PBEsol predicts that CsCl-type HgMn (Pm-3m, #221) has a unit cell volume of 33.87 Å³, a number of formula units Z of 1 and a volume per atom of 16.94 Å³.
PBEsol predicts that BaMo2O4 (Imma) has a unit cell volume of 378.3 Å³ and a number of atoms in the cell of 28.
PBEsol predicts that Ge2Ni2PdSi (P4mm, #99) has a unit cell volume of 82.50 Å³ and a number of formula units Z of 1.
r²SCAN+rVV10 gives Li2C2O4·10H2O (P-1) a unit cell volume of 302.1 Å³ and a number of formula units Z of 1.
r²SCAN+U predicts that Co3O5Zr (P2_1/c, #14) has a unit cell volume of 783.4 Å³ and a number of atoms in the cell of 72.
PET-OMAD-S (machine-learned potential) gives CHf3N3Zr (Pmm2, #25) a unit cell volume of 93.48 Å³, a number of atoms in the cell of 8 and a volume per atom of 11.69 Å³.
PET-OMat-S (machine-learned potential) gives CoFeSn4 (I422, #97) a unit cell volume of 227.6 Å³ and a number of formula units Z of 2.
r2SCAN gives Au6Cu6Y (Immm, #71) a unit cell volume of 405.3 Å³, a number of atoms in the cell of 26 and a volume per atom of 15.59 Å³.
PBE gives OSb2Si2 (I4/mmm, #139) a unit cell volume of 273.4 Å³ and a number of formula units Z of 2.
r²SCAN+rVV10 predicts that Gd3Se2Si (Immm, #71) has a unit cell volume of 298.8 Å³, a number of formula units Z of 2 and a volume per atom of 24.90 Å³.
r2SCAN predicts that AlInSc2 (Cmmm, #65) has a unit cell volume of 166.7 Å³ and a number of formula units Z of 2.
PBE predicts that CsH4BO4 (P4/n) has a unit cell volume (Z = 2) of 231.0 Å³.